formula & space group & method & density of states at the Fermi level [per eV per atom] \\
\hline
Ag4 Ga1 In1 Li2 & P4/mmm & DFT-r2SCAN & 0.27 \\
Mn4 Mo1 Ta5 & P4/mmm & DFT-r2SCAN & 0.52 \\
Cu12 Ga3 Ge1 & P4/mmm & DFT-r2SCAN & 0.29 \\
Y3CuSn2 & Pnma & DFT-r2SCAN & 0.58 \\
Bi3 Ca1 Mg1 & Pbcm & r2SCAN+rVV10 & 0.48 \\
TbNiGe3 & Cmmm & DFT-r2SCAN & 0.25 \\
Al1 Mn2 Zn6 & Fmmm & DFT-r2SCAN & 0.39 \\
Fe1 Ni1 Pd4 & C2/m & DFT-r2SCAN & 0.77 \\
B3 Co7 & P63mc & DFT-r2SCAN & 0.50 \\
Co1 Fe5 & P-1 & DFT-r2SCAN & 0.53 \\
C1 Ni2 Ti4 & Fd-3m & DFT-r2SCAN & 0.87 \\
Au1 N2 Sc3 & P63/mmc & DFT-r2SCAN & 0.42 \\